Formula  Space group  Functional  Result
NaO$_{8}$P$_{2}$Sb  C2/m  DFT-r2SCAN  Na-site V$_{zz}$ -1.97 ×10²¹ V/m²; Na-site field-gradient asymmetry parameter 0.22; unsigned quadrupole coupling constant (QCC) of Na 4.94 MHz; highest ν$_{NQR}$(Na) 2.49 MHz; Sb-site V$_{zz}$ 3.77 ×10²¹ V/m²; Sb-site field-gradient asymmetry parameter 0.07
Li2ZnCoF6  R3  r2SCAN+U  Zn-site V$_{zz}$ 0.86 ×10²¹ V/m²; Zn-site field-gradient asymmetry parameter 0.00; unsigned quadrupole coupling constant (QCC) of Zn 2.54 MHz; highest ν$_{NQR}$(Zn) 0.763 MHz; Co-site V$_{zz}$ 9.21 ×10²¹ V/m²; Co-site field-gradient asymmetry parameter 0.00
Cs5CuO2Se  P4/mmm  r2SCAN+rVV10  Cu-site V$_{zz}$ -10.9 ×10²¹ V/m²; Cu-site field-gradient asymmetry parameter 0.00; unsigned quadrupole coupling constant (QCC) of Cu 57.8 MHz; highest ν$_{NQR}$(Cu) 28.9 MHz; O-site V$_{zz}$ 5.77 ×10²¹ V/m²; O-site field-gradient asymmetry parameter 0.00
GePtSi$_{2}$Sr  I4mm  DFT-r2SCAN  Sr-site V$_{zz}$ 1.38 ×10²¹ V/m²; Sr-site field-gradient asymmetry parameter 0.00; unsigned quadrupole coupling constant (QCC) of Sr 10.1 MHz; highest ν$_{NQR}$(Sr) 1.69 MHz; Ge-site V$_{zz}$ -6.66 ×10²¹ V/m²; Ge-site field-gradient asymmetry parameter 0.00
Au$_{3}$Ca$_{3}$Sn$_{2}$  Cmcm  DFT-r2SCAN  Sn-site V$_{zz}$ 10.8 ×10²¹ V/m²; Sn-site field-gradient asymmetry parameter 0.17
Cs3K3Te2Se4  P-62m  r2SCAN+rVV10  Cs-site V$_{zz}$ -3.56 ×10²¹ V/m²; Cs-site field-gradient asymmetry parameter 0.54; unsigned quadrupole coupling constant (QCC) of Cs 0.296 MHz; highest ν$_{NQR}$(Cs) 0.061 MHz; K-site V$_{zz}$ -0.65 ×10²¹ V/m²; K-site field-gradient asymmetry parameter 0.05
Bi$_{2}$Ca$_{3}$HLi  Pnma  r2SCAN+rVV10  Li-site V$_{zz}$ 0.114 ×10²¹ V/m²; Li-site field-gradient asymmetry parameter 0.40; unsigned quadrupole coupling constant (QCC) of Li 0.110 MHz; highest ν$_{NQR}$(Li) 0.057 MHz; H-site V$_{zz}$ 0.042 ×10²¹ V/m²; H-site field-gradient asymmetry parameter 0.86
Au$_{6}$CaMg  P4/mmm  DFT-r2SCAN  Ca-site V$_{zz}$ 0.15 ×10²¹ V/m²; Ca-site field-gradient asymmetry parameter 0.00; unsigned quadrupole coupling constant (QCC) of Ca 0.152 MHz; highest ν$_{NQR}$(Ca) 0.033 MHz; Mg-site V$_{zz}$ -0.23 ×10²¹ V/m²; Mg-site field-gradient asymmetry parameter 0.00
NaTlSiF6  P312  DFT-r2SCAN  Si-site V$_{zz}$ 0.092 ×10²¹ V/m²; Si-site field-gradient asymmetry parameter 0.00; F-site V$_{zz}$ 11.8 ×10²¹ V/m²; F-site field-gradient asymmetry parameter 0.12
BrCa$_{5}$Sb$_{3}$  P6$_{3}$/mcm  r2SCAN+rVV10  Sb-site V$_{zz}$ -8.84 ×10²¹ V/m²; Sb-site field-gradient asymmetry parameter 0.07; unsigned quadrupole coupling constant (QCC) of Sb 116 MHz; highest ν$_{NQR}$(Sb) 34.8 MHz; Br-site V$_{zz}$ 1.52 ×10²¹ V/m²; Br-site field-gradient asymmetry parameter 0.00
AuCa$_{3}$Ge$_{2}$Sn$_{3}$  P-62m  DFT-r2SCAN  Ca-site V$_{zz}$ -0.29 ×10²¹ V/m²; Ca-site field-gradient asymmetry parameter 0.95; unsigned quadrupole coupling constant (QCC) of Ca 0.291 MHz; highest ν$_{NQR}$(Ca) 0.056 MHz; Sn-site V$_{zz}$ -9.11 ×10²¹ V/m²; Sn-site field-gradient asymmetry parameter 0.55
BaIn$_{2}$Pd$_{2}$Sr  P-3m1  DFT-r2SCAN  In-site V$_{zz}$ 21.4 ×10²¹ V/m²; In-site field-gradient asymmetry parameter 0.00; unsigned quadrupole coupling constant (QCC) of In 400 MHz; highest ν$_{NQR}$(In) 66.7 MHz
Al2SnSe4  I4/m  r2SCAN+rVV10  Se-site V$_{zz}$ -5.32 ×10²¹ V/m²; Se-site field-gradient asymmetry parameter 0.57
Ruddlesden-Popper Cu$_{2}$F$_{7}$K$_{3}$  -  r2SCAN+U  Cu-site V$_{zz}$ 30.1 ×10²¹ V/m²; Cu-site field-gradient asymmetry parameter 0.00; unsigned quadrupole coupling constant (QCC) of Cu 160 MHz; highest ν$_{NQR}$(Cu) 80.0 MHz
Ag$_{2}$NiS$_{4}$V  P-42m  DFT-r2SCAN  V-site V$_{zz}$ -4.76 ×10²¹ V/m²; V-site field-gradient asymmetry parameter 0.00; unsigned quadrupole coupling constant (QCC) of V 5.98 MHz; highest ν$_{NQR}$(V) 1.28 MHz; S-site V$_{zz}$ -3.74 ×10²¹ V/m²; S-site field-gradient asymmetry parameter 0.82
Sr2PdGa3  Pmm2  DFT-r2SCAN  Pd-site V$_{zz}$ 8.19 ×10²¹ V/m²; Pd-site field-gradient asymmetry parameter 0.53; unsigned quadrupole coupling constant (QCC) of Pd 131 MHz; highest ν$_{NQR}$(Pd) 37.4 MHz